Computed values

Crystal  Space group  Case  Method  Remark  Result
Ca4LaBiTe4  I4/m  -  r2SCAN  -  volume 34 Å³ per atom
Fe7Sn8  P2/m  119Sn nuclear gamma resonance (NGR) spectrum  r2SCAN  -  site-averaged isomer shift δ_IS (CaSnO3 or SnO2 reference) 1.95 mm/s
CrHfCN  Pmma  2 + 2 superlattice  PBEsol+DMFT  -  highest long-lived on-site d-electron moment in the paramagnetic (PM) phase 2.562 Bohr magnetons; largest instantaneous d-electron local moment 2.881 Bohr magnetons
NbSiSe  P4/nmm  -  r²SCAN+rVV10  metallic, and in good metals electrons carry most of the heat  Pugh ratio (K/G) 1.57; P-wave velocity V_P 4.54 km s⁻¹; S-wave velocity V_S 2.67 km s⁻¹; mean acoustic wave velocity 2.95 km s⁻¹; Debye temperature (Θ_D) 333 K; minimal lattice thermal conductivity (k_min) 0.79 W/(m K)
Ba5Ga2Al3Sn  P-6m2  Cd substituting for Ga, 25% Cd  r2SCAN  -  cell length a 6.070 Å; c-axis length 11.12 Å; average of the 3 shortest interatomic distances from the doping site 2.785 Å; change in average atomic volume 1.998 %
ZrFeNiAl  F-43m  -  r2SCAN  -  n(Al 3p) per atom summed over filled states 2.5; band center ε_3p − E_F of occupied Al states -3.03 eV
K3LuH2F4  C2/m  -  PBEsol  -  static dielectric constant 10
C12H16CuN4O4  P21/c  -  r²SCAN+rVV10  -  bulk modulus K 19 GPa
NaCl-type GeAs  -  -  r2SCAN  -  formation energy per atom 0.2 eV/atom
Y5Mo2C7  Cmmm  -  r2SCAN  -  n(Y 4d) per atom summed over filled states 2.0; band center ε_4d − E_F of occupied Y states -2.88 eV; n(Mo 4d) per atom summed over filled states 4.9; band center ε_4d − E_F of occupied Mo states -2.77 eV; n(C 2p) per atom summed over filled states 3.2; band center ε_2p − E_F of occupied C states -3.60 eV
Gd5Au2Sb(110)  I4/mcm  top layer Gd2Sb2, then 2 Gd  r2SCAN  -  work function φ 3.3 eV
FeRh2Pt5  Fmmm  -  r2SCAN  -  bulk modulus K 245 GPa
SrCuScSe3  P21/m  substitutional Ni impurity at the Sc site  r²SCAN with HSE06 band edges  further charges may be stable  number of unpaired spins in charge state -1 2
LiNd2S3(114)  Immm  -  r2SCAN  -  surface formation energy 0.7 J m⁻²
cubic Pd3Sn(110) on cubic GaP(110)  -  -  r²SCAN+rVV10  this method failed a lab check: work of separation  ideal work of separation 2.29 J m⁻²
CsCl-type ScAg  -  -  r2SCAN  -  plasma frequency 5.4 eV; r.m.s. band velocity at the Fermi level 0.57 ×10⁶ m/s; sum of the spin-up and spin-down DOS at the Fermi energy 0.68 per eV per atom; electron-phonon interaction constant λ_el-ph 0.40; λ_tr 0.51; median phonon energy weighted by α_tr²F(ω)/ω 7.2 meV